{"formula": "MoNi2Rh", "sg": "Pnma", "xc": "DFT-r2SCAN", "unscreened free-electron (Drude) plasma energy [eV]": 3.25, "minimum unscreened ħω_p over polarizations [eV]": 2.59, "lowest volume plasmon energy Ep [eV]": 9.87, "absorptance averaged over the solar spectrum in the opaque limit [%]": 34, "daylight transmittance of a 10 nm film [%]": 7, "hyperbolic bandwidth [eV]": 0.00}